{"compound": "amorphous Al72Sr15B13 oxide", "method": "r2SCAN with HSE06's shift", "remark": "a learned potential made the glass", "calculated Tauc-plot optical bandgap [eV]": 5.656, "index of refraction at 633 nm": 1.646}
{"compound": "wollastonite-2M (monocalcium silicate)", "system": "Ca_i", "method": "r2SCAN with HSE06 band edges", "remark": "further charges may be stable", "E(2+/+) - E_VBM [eV]": 5.77, "E_CBM - E(2+/+) [eV]": 0.94, "E(+/0) - E_VBM [eV]": 6.03, "E_CBM - E(+/0) [eV]": 0.68}
{"compound": "As4S2Se", "space_group": "R-3m", "method": "rev-vdW-DF2", "calculated E_gap [eV]": 0.0}
{"compound": "AuCa6Sb2", "space_group": "P-62m", "method": "r2SCAN+rVV10", "average atomic basin volume of calcium from Bader analysis [Å3]": 16.7, "average atomic basin volume of gold from Bader analysis [Å3]": 60.2, "average atomic basin volume of antimony from Bader analysis [Å3]": 54.8}
{"compound": "Cl5K2SnTl", "space_group": "Cmc2_1", "system": "119Sn Mössbauer spectrum", "method": "r2SCAN+rVV10", "Sn IS vs. CaSnO3 or SnO2 [mm/s]": 3.93, "tin quadrupole splitting Δ [mm/s]": 0.86, "electric field gradient Vzz at Sn [×10²¹ V/m²]": -9.97, "Sn quadrupolar asymmetry parameter ηQ": 0.50}
{"compound": "HfP3Y2", "space_group": "I4/mmm", "method": "rev-vdW-DF2", "cell volume per atom [Å³ per atom]": 21}
{"compound": "CaLaMg2Sn2", "space_group": "P-3m1", "method": "r²SCAN", "cell volume per atom [Å³ per atom]": 27}
{"compound": "F4Na2O2W", "space_group": "Pbcn", "method": "r²SCAN", "energy above the convex hull [meV atom⁻¹]": 0.0, "cohesive energy per atom [eV/atom]": 4.98, "ρ_calc [g/cm3]": 4.52, "formation energy with SOC [eV/atom]": -2.830}
{"compound": "Pd15Sn4Ta", "space_group": "P4/mmm", "method": "r²SCAN", "ρλ product along the least favorable axis [×10⁻¹⁶ Ω m²]": 130}
{"compound": "Nb2NiS4Se", "space_group": "Cmcm", "method": "r2SCAN+rVV10", "magnitude of the Nb quadrupole coupling constant [MHz]": 26.3, "position of the highest-frequency peak in the niobium NQR spectrum [MHz]": 4.01, "electric field gradient Vzz at Se [×10²¹ V/m²]": 11.4, "Se quadrupolar asymmetry parameter ηQ": 0.54}
{"compound": "F8IO2Sb", "space_group": "P2_1/c", "method": "HSE06+D3(BJ)", "wavenumber of the lowest-lying optical phonon at the Brillouin zone centre (negative if imaginary) [cm⁻¹]": 29.48}
{"compound": "CsCrOsO6", "space_group": "P312", "method": "r²SCAN", "mh* (ab plane) [m0]": 2.1}